DFT results

1. Fe6Rh2N [I4/mmm]: r2SCAN total spin moment per formula unit 19.6 μB
2. CaNi4O8 [R-3m]: r2SCAN+U total spin moment per formula unit 0.00 μB